Calculated properties

compound; space group; functional; result
rokühnite (FeCl₂·2H₂O); -; r2SCAN+U+rVV10; "mean Bader basin volume (Fe) 10.3 Å³; mean Bader basin volume (O) 17.1 Å³; mean Bader basin volume (H) 2.0 Å³; mean Bader basin volume (Cl) 28.2 Å³"
Zr3Ni8Pt; R3m; DFT (r2SCAN); "mean Bader basin volume (Zr) 13.0 Å³; mean Bader basin volume (Ni) 12.5 Å³; mean Bader basin volume (Pt) 19.6 Å³"
GaLi₃Rb₂O₄; No. 72; DFT (r2SCAN); "mean Bader basin volume (Rb) 23.6 Å³; mean Bader basin volume (Li) 2.9 Å³; mean Bader basin volume (Ga) 8.9 Å³; mean Bader basin volume (O) 17.6 Å³"
Pt₂CoZr; No. 123; DFT (r2SCAN); "mean Bader basin volume (Zr) 11.6 Å³; mean Bader basin volume (Co) 12.0 Å³; mean Bader basin volume (Pt) 18.9 Å³"
RbK2AgO2; Pnnm; DFT (r2SCAN); "mean Bader basin volume (Rb) 28.0 Å³; mean Bader basin volume (K) 21.4 Å³; mean Bader basin volume (Ag) 31.5 Å³; mean Bader basin volume (O) 18.8 Å³"
CeI₂Br₆; No. 15; r2SCAN+rVV10; "mean Bader basin volume (Ce) 19.2 Å³; mean Bader basin volume (I) 42.5 Å³; mean Bader basin volume (Br) 39.3 Å³"
PtFe₃; No. 166; DFT (r2SCAN); "mean Bader basin volume (Fe) 11.4 Å³; mean Bader basin volume (Pt) 18.0 Å³"
Tm8Rh5C12; C2/m; DFT (r2SCAN); "mean Bader basin volume (Tm) 13.7 Å³; mean Bader basin volume (Rh) 19.5 Å³; mean Bader basin volume (C) 11.6 Å³"
C8H36N4O16P4; P-1; r2SCAN+rVV10; "mean Bader basin volume (C) 8.7 Å³; mean Bader basin volume (H) 3.7 Å³; mean Bader basin volume (P) 3.4 Å³; mean Bader basin volume (O) 17.9 Å³; mean Bader basin volume (N) 11.5 Å³"
AuPtPdLa₂; No. 11; DFT (r2SCAN); "mean Bader basin volume (La) 22.4 Å³; mean Bader basin volume (Pd) 20.9 Å³; mean Bader basin volume (Pt) 25.4 Å³; mean Bader basin volume (Au) 29.7 Å³"
Ag₂Pt₃Ba; No. 191; DFT (r2SCAN); "mean Bader basin volume (Ba) 23.4 Å³; mean Bader basin volume (Pt) 21.5 Å³; mean Bader basin volume (Ag) 16.7 Å³"
ordered BaSe₀.₅S₀.₅; No. 59; r2SCAN+rVV10; "mean Bader basin volume (Ba) 28.2 Å³; mean Bader basin volume (Se) 42.6 Å³; mean Bader basin volume (S) 38.5 Å³"